Calculated properties

[PBE] rhombohedral SrCaScRuO6 (#146): unit cell volume (hexagonal axes, Z = 3) = 380.2 Å³
[MS-B86bl] tetragonal Ta3NbMo2 (#123): volume of the unit cell = 101.5 Å³, number of atoms in the cell = 6
[revTPSS] orthorhombic ZrTiSiGe (#47): cell volume = 66.27 Å³, number of formula units Z = 1
[LDA] monoclinic Ge2SiN4 (#11): unit cell volume (Z = 2) = 161.1 Å³
[r2SCAN+rVV10] pyrite-type MnTe2 (#205): unit cell volume = 328.2 Å³, number of atoms in the cell = 12
[vdW-DF2] tetragonal IrO2 (#136): cell volume V (6 atoms) = 69.75 Å³
[PET-OMat-S (machine-learned potential)] rhombohedral InAl4N4Sb (#160): unit cell volume (hexagonal axes) = 436.9 Å³, number of atoms in the cell = 30
[r2SCAN+rVV10] monoclinic BiCmI6 (#5): cell volume V = 698.9 Å³, number of atoms in the cell = 16